Calculated properties

Crystal	Space group	Method	Remark	Total magnetic moment per formula unit [μB]
Fe₂CoMnB₂	No. 42	LDA	another spin order may be lower	3.89
Fe₆SiB₂	No. 189	r2SCAN	-	13.6
Bi4Ta6Nb13O13	P4mm	r2SCAN	the magnetic order is undecided	0.76
Be₂GaF₇	No. 4	PBE	-	0.00
Pd₂Mn	No. 62	PBEsol	not the ground state	4.46
BaSr₂La₃Te₆	No. 123	r2SCAN+rVV10	-	0.00
Ni₂RuRe₃O₁₁F	No. 51	r2SCAN	-	2.00
Ni3Fe	Fm-3m	BLYP	another spin order may be lower	4.45
GdDy₃Ni₄	No. 6	r2SCAN	4f moments left out; the magnetic order is undecided	7.48
NiCu	C2/m	WC	-	0.25
La3Rh2Pt	P6322	r2SCAN	-	0.00
CuSiO₃	No. 51	r2SCAN+rVV10	-	0.00
KOsF₆	No. 166	PBEsol+SOC	another spin order may be lower	2.82
FePd2Pt2	I4/mmm	r2SCAN	the magnetic order is undecided	0.00
BePr₃PSe₄	No. 215	r2SCAN	another spin order may be lower	5.99
tetrahedrite Cu₁₂Sb₄S₁₃	-	HSE06	-	2.00
Cs2NaBP2	C2/m	r2SCAN+rVV10	-	0.00
YNi₃Cu₂	No. 191	r2SCAN	-	0.00
Cs₂TcO₃F₃	No. 36	r2SCAN+rVV10	-	0.00
Pu₂AlSi₂	No. 127	r2SCAN	-	0.00
BaSc₄SnSbTe₄	No. 10	r2SCAN	-	0.00
ZnRh2O4	Fd-3m	r2SCAN+rVV10	-	0.00
BaLaFeTaO₆	No. 82	vdW-DF2	another spin order may be lower	4.0
CoPS₃	No. 12	r2SCAN0	in its own antiferromagnetic order	0.00
Tl₃CeF₆	No. 225	r2SCAN	another spin order may be lower	0.87
Y₂Co₃Si₅	No. 15	r2SCAN	the magnetic order is undecided	0.00
PbGe₄Te₅	No. 160	r2SCAN+rVV10	-	0.00
TiN	-	optB88-vdW	-	0.00
KRbCrH5	Pmmm	optPBE-vdW	not the ground state	3.00
Ga3Te2Se	Cmcm	r2SCAN+rVV10	-	0.00
Ca₃Ga₂Hf₂SiO₁₂	No. 142	r2SCAN	-	0.00
RhCo₂Al₃	No. 123	r2SCAN+rVV10	other calculations of this phase find no net moment	0.57